r2SCAN gives FePt6Zn (P4/mmm) a magnetic moment per formula unit of 4.78 μB.
r²SCAN+D4 gives triclinic As$_2$I$_4$ (P$\bar{1}$) a magnetic moment per formula unit of 0.00 μB.